Simulation summary

According to DFT (PBEsol), tetragonal Ru3Mo4 (space group I4/mmm) has a lowest optical phonon at the zone centre (negative if imaginary) of 40.62 cm⁻¹.
According to r2SCAN+rVV10 shifted to the HSE06 gap, orthorhombic ordered Cs0.5K2.5OI (space group Cmmm) has a refractive index at long wavelengths of 1.75, an electronic permittivity of 3.06, a refractive index at 589 nm of 1.84, a birefringence at long wavelengths of 0.030, a birefringence at 589 nm of 0.083 and an onset of direct absorption at 1 per μm of 2.33 eV.
At the DFT (r2SCAN) level, orthorhombic Th3SnC (space group Cmcm) shows a theoretical band gap with spin-orbit coupling of 0.00 eV.
According to DFT (r2SCAN), triclinic NiWO4 (space group P-1) (remark: not the ground state) has a lowest optical phonon at the zone centre (negative if imaginary) of 96.28 cm⁻¹.